Computed values

[HISS+SOC] TaPd₂Cu (I4/mmm): unit-cell volume = 115.5 Å³, number of atoms in the cell = 8
[PET-MAD-S 1.6 (machine-learned potential)] Ba (Im3̄m): cell volume (2 atoms) = 125.9 Å³, volume per atom = 62.97 Å³
[bond-order (force field)] zinc blende CdTe (F4̄3m): cell volume V (8 atoms) = 272.7 Å³, volume per atom = 34.09 Å³
[r2SCAN meta-GGA] cubic Ni₄N: unit cell volume = 50.28 Å³, number of formula units Z = 1
[DFT (PBE)] KAsF₆ (R3̄) (remark: doubtful): volume of the conventional unit cell (hexagonal axes, 24 atoms) = 423.5 Å³, volume per atom = 17.65 Å³
[DFT (PBEsol)] Sc₄WMn₅ (P4/mmm): conventional cell volume = 149.9 Å³, number of formula units Z = 1, volume per atom = 14.99 Å³
[PET-OMat-S (machine-learned potential)] TaMoCo₄Ni₂ (Amm2): unit-cell volume = 189.2 Å³, number of formula units Z = 2, volume per atom = 11.83 Å³
[DFT (PBEsol)] CuTe (R3m): unit cell volume (hexagonal axes) = 370.6 Å³, number of formula units Z = 9, volume per atom = 20.59 Å³
[r2SCAN meta-GGA] Nb4Mo5 (P-3m1): conventional cell volume (Z = 1) = 149.0 Å³
[r2SCAN+rVV10] Sc4As2S3 (C2/m): unit cell volume (108 atoms) = 2247 Å³
[r2SCAN+rVV10] MgRhNiIn (F-43m): cell volume V = 237.9 Å³, number of formula units Z = 4, volume per atom = 14.87 Å³
[rev-vdW-DF2] ReW₂S₂Se₄ (P3m1): cell volume V = 184.6 Å³, number of atoms in the cell = 9
[SevenNet-l3i5 (machine-learned potential)] Co5PdPt2 (R3m): unit cell volume (hexagonal axes) = 314.8 Å³, number of formula units Z = 3
[DFT (PBEsol)] Mg2FeH6 (Fm-3m): cell volume = 254.4 Å³, number of formula units Z = 4
[DFT (PBEsol)] ScVAlC (P6̄m2): cell volume V = 111.2 Å³, number of formula units Z = 2
[r2SCAN meta-GGA] ScNiP (P6̄m2): unit-cell volume = 44.40 Å³, number of formula units Z = 1
[r2SCAN meta-GGA] SrSn (Cmcm): unit-cell volume (8 atoms) = 279.0 Å³, volume per atom = 34.88 Å³
[revPBE] B2 AlRu (Pm-3m): unit cell volume = 27.49 Å³, number of formula units Z = 1
[SevenNet-l3i5 (machine-learned potential)] RbSr₂TaO₅ (Immm): conventional cell volume (Z = 2) = 298.1 Å³
[r2SCAN+rVV10] KGe₃As₃ (Pnma): unit cell volume (Z = 4) = 709.2 Å³
[r2SCAN meta-GGA] Pt₇Ni₅ (Pmm2) (remark: doubtful): unit-cell volume (12 atoms) = 164.2 Å³
[r2SCAN+rVV10] BaPt₃Si (P4/nmm): volume of the unit cell = 195.3 Å³, number of formula units Z = 2
[r2SCAN+rVV10] Sr4As2O (I4/mmm): volume of the conventional unit cell = 379.4 Å³, number of atoms in the cell = 14
[r2SCAN meta-GGA] SnPd₂SeS₂ (C2/m): unit cell volume = 509.3 Å³, number of atoms in the cell = 24, volume per atom = 21.22 Å³